Simulation summary

Compound; Space group; System; Theory; Remark; Result
MnSc2FeO6; R-3; -; DFT (PBEsol); not the ground state; "DOS near E_F (about ±0.4 eV) 0.407 states/eV per atom; spin polarization ratio near the Fermi energy -96.09 %; largest local spin magnetic moment μ_spin 3.532 μ_B"
A15 Nb3Ir; -; -; LDA (VWN); -; DOS near E_F (about ±0.4 eV) 0.785 states/eV per atom
IrRhCo8; P2/m; periodic 1/1 multilayer; DFT (PBEsol); -; "DOS near E_F (about ±0.4 eV) 1.361 states/eV per atom; spin polarization ratio near the Fermi energy -30.82 %; largest local spin magnetic moment μ_spin 1.667 μ_B"
Cu3Sn; P63/mmc; Fe-on-Sn substitution, 1/6 substitution; HSE06 hybrid DFT; -; "DOS near E_F (about ±0.4 eV) 0.239 states/eV per atom; spin polarization ratio near the Fermi energy -6.50 %; total spin magnetic moment of the cell 3.543 μ_B; largest local spin magnetic moment μ_spin 3.553 μ_B"
ScZr4; C2/m; -; DFT (PBEsol); -; DOS near E_F (about ±0.4 eV) 1.397 states/eV per atom
Co2Ni2In2BiSb; Pm; periodic 2/2 multilayer; r2SCAN meta-GGA; -; DOS near E_F (about ±0.4 eV) 0.674 states/eV per atom
La2Pt6PdB; R-3m; -; DFT (PBEsol); -; DOS near E_F (about ±0.4 eV) 0.532 states/eV per atom
WRu3Ge4; R3; neutral missing W atom, calculated in a cell of 32 atoms; DFT (PBEsol); -; DOS near E_F (about ±0.4 eV) 0.562 states/eV per atom